DFT results

r²SCAN+U run on Sr2Cu(AsO4)2 (No. 12) finished: average Bader volume of Sr = 17.5 Å3, average Bader volume of Cu = 13.6 Å3, average Bader volume of As = 7.7 Å3, average Bader volume of O = 16.3 Å3
DD-r²SCANH with spin-orbit coupling run on KH3Se2O6 (potassium trihydrogen selenite) (No. 60), on the r2SCAN+rVV10 structure finished: calculated minimum vertical gap between the valence and conduction bands = 7.99 eV [experiment: optical gap 4.9 eV (single crystal, 298 K, approximate value, optical absorption edge)]
LAK run on L21-TiNi2Al, +1.6% biaxial strain in the (001) plane finished: electronic DOS in a window of about ±0.2 eV centered on the Fermi energy = 0.836 states/eV per atom, average Fermi velocity = 2.923 10⁵ m/s, elastic strain energy = 3.832 meV atom⁻¹, average in-plane normal stress (+ tensile, − compressive) = 2.867 GPa
DFT (r2SCAN) run on Ba2Zn7F18 (No. 2) finished: elastic tensor component C11 = 124 GPa, elastic tensor component C12 = 61.8 GPa, elastic tensor component C13 = 62.1 GPa, elastic tensor component C22 = 126 GPa, elastic tensor component C23 = 57.5 GPa, elastic tensor component C33 = 107 GPa
r²SCAN with spin–orbit coupling run on La2GaAlO6 (No. 12), mobile holes (h⁺) finished: maximum power factor divided by relaxation time at 300 K = 46 ×10¹⁰ W/(m K² s), maximum power factor divided by relaxation time at 600 K = 69 ×10¹⁰ W/(m K² s), maximum power factor divided by relaxation time at 900 K = 75 ×10¹⁰ W/(m K² s)
r²SCAN+rVV10 run on CsLi2LaI6 (No. 148) finished: valence-band hole effective mass within the ab plane = 1.6 m₀
DFT (r2SCAN) run on InGaZnO4 (indium gallium zinc oxide) (No. 10), Zn_Ga-V_Ga pair, an ordered alloy (remark: Zn_Ga–v_Ga(+1) can rearrange into a lower defect; the host may rearrange around Zn_Ga–v_Ga(+1); the host may rearrange around Zn_Ga–v_Ga(0)) finished: (1+/0) donor level above the valence band = 0.13 eV
DFT (r2SCAN) run on Cu3Al13O26H10 (No. 166) finished: B0 = 177 GPa
hybrid DFT (HSE06) run on Fe2Mo3O12 (P-1) finished: calculated band-gap energy = 3.64 eV
DFT (r2SCAN) run on Ta2Pd9Au (No. 123) finished: main component Vzz of the EFG tensor at Ta = -0.92 ×10²¹ V/m², EFG asymmetry parameter η at the Ta site = 0.00, magnitude of CQ(Ta) = 70.6 MHz, Ta NQR frequency ν_NQR (highest line) = 15.1 MHz
r²SCAN+rVV10 run on Sb2As (C2/m) finished: N_5s(EF) of Sb in states/(eV·Sb atom) = 0.055, N_5p(EF) of Sb in states/(eV·Sb atom) = 0.35, N_4s(EF) of As in states/(eV·As atom) = 0.051, N_4p(EF) of As in states/(eV·As atom) = 0.33
DFT (r2SCAN) run on baddeleyite-type niobium(V) oxynitride, small hole polaron (remark: no self-trapped carrier was found) finished: E_trap = 0.00 eV
DFT (r2SCAN) run on Ba2Mg17(01-12) surface (No. 166), top layer 2 Mg, then Ba and, on the other side, top layer Ba, then Mg finished: average surface energy = 0.76 J m-2, mean surface stress (fxx + fyy)/2 (tension positive) = 0.1 N/m
DFT (r2SCAN) run on SrCa3Au (No. 11) finished: calculated electronic band gap Eg with SOC included = 0.00 eV
hybrid DFT (HSE06) run on Ca2MgMoO6 (C2/m) finished: calculated minimum vertical gap between the valence and conduction bands = 3.71 eV, calculated electronic band gap Eg with SOC included = 3.71 eV
DFT (r2SCAN) run on CuZnF5 (No. 15) finished: enthalpy of formation = -2.02 eV/atom